Calculated properties

## Zr2TaGa2 (P4/mbm, tetragonal)
r2SCAN meta-GGA results
size of the Ta NMR quadrupolar coupling C_Q: 1242 MHz
highest NQR transition frequency for Ta: 266 MHz
electric field gradient V_zz at Ga: -3.41 ×10²¹ V/m²
η_Q(Ga): 0.34
size of the Ga NMR quadrupolar coupling C_Q: 14.1 MHz
highest NQR transition frequency for Ga: 7.18 MHz

## MgMn2F6 (P4_2/mnm, tetragonal)
r²SCAN+U results
shear modulus G: 35.5 GPa
Young's modulus: 95.0 GPa
Poisson's ratio: 0.34
crystal density: 3.70 g/cm^3
incompressibility K: 97.4 GPa
universal anisotropy index (5G_V/G_R + K_V/K_R − 6): 2.0

## NbRuMo4 (P3m1, trigonal)
DFT (PBEsol) results
V/N: 15.3 Å3/atom

## CoSi2(110) (Fm-3m) with a ZrO2(100) (P4_2/nmc) (distorted by relaxation) overlayer, which rearranged
r²SCAN+rVV10 results
remark: this method missed its lab check
bulk static dielectric constant of the film material along the film normal: 65.0
bulk ε_∞ of the film material along the surface normal: 5.29

## HfRuAl5 (P4/mmm, tetragonal)
r2SCAN meta-GGA results
V/N: 16.7 Å3/atom

## Ge2V2O7 (C2/c, monoclinic), T = 300 K
r²SCAN+U results
phonon frequency below which 50% of the heat is carried for a grain size of 100 nm: 69 cm-1
phonon frequency below which 90% of the heat is carried for a grain size of 100 nm: 254 cm-1

## Ba2MnF6 (P-3m1, trigonal)
r²SCAN+U results
V/N: 15.1 Å3/atom

## Pd3Cu3Au2 (Cmmm, orthorhombic)
PET-OMAD-S (machine-learned potential) results
heat of formation: -0.10 eV/atom